Calculated properties

crystal & space group & system & functional & result \\
\hline
layered perovskite Ti2Ca3O7 & - & gap: HSE06, wavelength: 589, thickness: 500 & r2SCAN with independent particles and HSE06's gap & difference in optical absorption threshold between polarizations 0.41 eV; abs. coeff. (589 nm) 0.00 per μm; maximum theoretical power conversion efficiency (PCE) of a solar absorber layer 500 nm thick 0.0 %; independent-particle electronic dielectric constant 4.43; Abbe number 23.5 \\
tetragonal Fe7Zn2O12 & No. 141 & - & r2SCAN+U with independent particles and r2SCAN+U's gap & difference in optical absorption threshold between polarizations 0.02 eV; independent-particle electronic dielectric constant 5.18; abs. coeff. (589 nm) 0.49 per μm; maximum theoretical power conversion efficiency (PCE) of a solar absorber layer 50 nm thick 0.1 % \\